Computed values

## Sc6PAs5 [C2/m]
SG4 results
remark: doubtful: it includes the strain energy of another functional's geometry
formation enthalpy: -1.41 eV atom⁻¹